{"formula": "W7MoSe16", "sg": "P-6m2", "case": "N on Se's site, site 6n at 0.83 0.17 0.13", "xc": "r2SCAN+rVV10 with HSE06 band edges", "(-/0) thermodynamic transition level above the valence band edge [eV]": 0.33, "(-/0) thermodynamic transition level below the conduction band edge [eV]": 1.16}
{"formula": "monoclinic VPtGa", "sg": "P2_1/m", "xc": "r2SCAN", "remark": "metallic, and in good metals electrons carry most of the heat", "B/G": 3.44, "longitudinal elastic wave velocity (vl) [km s⁻¹]": 4.32, "shear wave velocity [km s⁻¹]": 1.98, "mean sound speed [km s⁻¹]": 2.23, "Debye temperature TD [K]": 271, "amorphous limit of the lattice thermal conductivity [W m⁻¹ K⁻¹]": 0.77}
{"formula": "orthorhombic Sc2PtAs", "sg": "Amm2", "xc": "r2SCAN", "free-carrier plasma energy without interband screening [eV]": 3.39, "smallest principal value of unscreened ħω_p [eV]": 2.40, "lowest bulk plasmon energy [eV]": 15.22, "solar absorptivity of the opaque material [%]": 52, "light transmittance τv of a 10 nm layer [%]": 23, "bandwidth of hyperbolic dispersion [eV]": 0.32}
{"formula": "monoclinic Na3La2NpTe6", "sg": "C2/m", "xc": "r2SCAN+rVV10", "dNN(Np–Te) [Å]": 3.17, "dNN(La–Te) [Å]": 3.22, "dNN(Na–Te) [Å]": 3.23}
{"formula": "monoclinic Ni2IrZn8", "sg": "C2/m", "xc": "r2SCAN", "product of resistivity and electron mean free path along the least favourable axis [×10⁻¹⁶ Ω m²]": 16.7}
{"formula": "orthorhombic AgBiOS", "sg": "Pcca", "xc": "r2SCAN", "Vzz at the Ag nucleus [×10²¹ V/m²]": -13.7, "electric field gradient asymmetry η at the silver nucleus": 0.52, "Vzz at the Bi nucleus [×10²¹ V/m²]": -10.5, "electric field gradient asymmetry η at the bismuth nucleus": 0.24, "abs(CQ) for Bi [MHz]": 107, "highest-frequency Bi NQR line [MHz]": 17.7}
{"formula": "FrAlTe2", "sg": "C2/c", "xc": "r2SCAN+rVV10", "Vzz at the Te nucleus [×10²¹ V/m²]": -26.3, "electric field gradient asymmetry η at the tellurium nucleus": 0.23}
{"formula": "tetragonal Sr2AuIn7", "sg": "P4mm", "xc": "r2SCAN", "plasma energy [eV]": 4.38, "rms band velocity at the Fermi level [×10⁵ m/s]": 9.21, "product of resistivity and mean free path [×10⁻¹⁶ Ω m²]": 24.9, "min. plasma freq. [eV]": 2.17, "largest principal plasma frequency [eV]": 5.14, "ρλ along the most favorable axis [×10⁻¹⁶ Ω m²]": 18.5}
{"formula": "In2Te3", "sg": "I41md", "xc": "r2SCAN + SOC", "thermoelectric power of the undoped crystal at 900 K [μV K⁻¹]": -102}
{"formula": "orthorhombic Sr3InAlSi2", "sg": "Imm2", "xc": "r2SCAN", "CIELAB lightness": 71, "a* value": -2, "CIE b*": -1, "chroma C*": 3}
{"formula": "CoMn4O8", "sg": "R-3m", "xc": "r2SCAN+U", "B/G": 1.86, "longitudinal elastic wave velocity (vl) [km s⁻¹]": 6.49, "shear wave velocity [km s⁻¹]": 3.64, "mean sound speed [km s⁻¹]": 4.05, "Debye temperature TD [K]": 532, "amorphous limit of the lattice thermal conductivity [W m⁻¹ K⁻¹]": 1.5}
{"formula": "Cs2ZnGeCl6", "sg": "Fm-3m", "xc": "r2SCAN+rVV10", "computed lowest direct bandgap [eV]": 2.96}
{"formula": "orthorhombic MgSnO3", "sg": "Cmcm", "xc": "DD-RSH-CAM", "computed band-gap energy [eV]": 5.39, "experiment": "MgSnO3 (phase not stated): optical gap 3.38 eV (film, direct allowed, spray-deposited from 1:1 Mg:Sn solution, annealed at 500 C, Tauc plot)"}
{"formula": "monoclinic Nb2P4O15", "sg": "P2_1", "case": "Cl dopant on an O site, site 2a at 0.16 0.21 0.32, in the growth that favours it most", "xc": "r2SCAN with HSE06 band edges", "remark": "further charges may be stable", "defect formation energy ΔHD,q (q = +1, EF = EV) [eV]": -3.20}
{"formula": "orthorhombic NaCa2PbSe3Br", "sg": "Pmmm", "xc": "r2SCAN", "bulk modulus B0 [GPa]": 44}
{"formula": "hexagonal SrTcO3", "sg": "P6_3/mmc", "xc": "r2SCAN", "mean atomic volume [Å³/atom]": 12.9}